DFT results

Q: What does r²SCAN+rVV10 with HSE06 band edges give for Fm-3m Co2MnGe(111) on Pnma YCuS2(001) (remark: this method failed a lab check: a barrier's change between two metals on one substrate)?
A: The Schottky barrier Φ_n is 1.44 eV and the Schottky barrier Φ_p is 1.21 eV.

Task: estimate the r²SCAN+rVV10 with HSE06 band edges result for the ScAl₃ (100) [Pm3̄m]/InBr (010) [Cmcm] interface (remark: this method failed a lab check: a barrier's change between two metals on one substrate).
Answer: Schottky barrier Φ_n 0.17 eV and Schottky barrier Φ_p 1.14 eV